formula	symmetry	system	functional	remark	result
Ir2PtNi	I-4m2	+0.75% biaxial strain in the (001) plane	TPSS	-	density of states within about 0.2 eV of the Fermi level 1.196 states/eV per atom; mean Fermi velocity 3.322 10⁵ m/s
Ta6PdPt	Pm-3	+1.6% uniaxial strain along [111]	DFT (LDA)	-	density of states within about 0.2 eV of the Fermi level 1.073 states/eV per atom
Sb1 Sc1 Se1	P4/nmm	-	hybrid DFT (HSE06)	-	density of states within about 0.2 eV of the Fermi level 0.341 states/eV per atom; shear modulus (Hill average) 45.27 GPa; Young's modulus (Hill average) 108.8 GPa; elastic constant C11 146.4 GPa; elastic constant C12 41.87 GPa; elastic constant C13 15.21 GPa
Bi1 Mn3	Cmcm	-	DFT (PBEsol)	-	density of states within about 0.2 eV of the Fermi level 0.964 states/eV per atom; spin polarisation near the Fermi level 17.15 %; largest spin moment on one atom 3.259 μB
Ag1 In1 Sb1	P4/nmm	-	DFT (PBEsol)	-	density of states within about 0.2 eV of the Fermi level 0.422 states/eV per atom; Drude plasma energy (mean over directions) 6.852 eV; resistivity times mean free path, ρλ (mean over directions) 12.17 10⁻¹⁶ Ω m²; resistivity times mean free path, ρλ (in the basal plane) 11.59 10⁻¹⁶ Ω m²; resistivity times mean free path, ρλ (along c) 13.53 10⁻¹⁶ Ω m²
Sc3Ir2Zn	P4/mmm	-	DFT (r2SCAN)	-	density of states within about 0.2 eV of the Fermi level 0.308 states/eV per atom; shear modulus (Hill average) 72.52 GPa; Young's modulus (Hill average) 183.7 GPa; elastic constant C11 231.7 GPa; elastic constant C12 83.48 GPa; elastic constant C13 92.91 GPa
LaMn2	Fd-3m	-	DFT (r2SCAN)	not the ground state	density of states within about 0.2 eV of the Fermi level 1.074 states/eV per atom; spin polarisation near the Fermi level -48.77 %; shear modulus (Hill average) 26.44 GPa; Young's modulus (Hill average) 64.94 GPa; elastic constant C11 65.90 GPa; elastic constant C12 26.73 GPa
Ba1 Cd3 Mg2	P4/mmm	-	hybrid DFT (HSE06)	-	density of states within about 0.2 eV of the Fermi level 0.504 states/eV per atom
Ag2 In1	R3m	-	DFT (r2SCAN)	-	density of states within about 0.2 eV of the Fermi level 0.324 states/eV per atom; Drude plasma energy (mean over directions) 8.136 eV; Drude plasma energy (in the basal plane) 8.066 eV; Drude plasma energy (along c) 8.276 eV; resistivity times mean free path, ρλ (mean over directions) 9.952 10⁻¹⁶ Ω m²; resistivity times mean free path, ρλ (in the basal plane) 9.803 10⁻¹⁶ Ω m²
Ag1 Au1 Cu1 In1	P3m1	(11-20) slab, 6.0 Å film	r2SCAN+SOC	doubtful	density of states within about 0.2 eV of the Fermi level 0.340 states/eV per atom
Hf1 Ru3 Ta2	P4/mmm	on the lattice of HfZr2Ru3	DFT (r2SCAN)	-	density of states within about 0.2 eV of the Fermi level 1.223 states/eV per atom; Drude plasma energy (mean over directions) 4.361 eV; Drude plasma energy (in the basal plane) 4.790 eV; Drude plasma energy (along c) 3.342 eV; resistivity times mean free path, ρλ (mean over directions) 9.667 10⁻¹⁶ Ω m²; resistivity times mean free path, ρλ (in the basal plane) 7.959 10⁻¹⁶ Ω m²
Ag3 Sn4	P-3m1	-	DFT (PBEsol)	doubtful: the average over energy may be far from the value at the Fermi level itself, and can even change the other way	density of states within about 0.2 eV of the Fermi level 0.390 states/eV per atom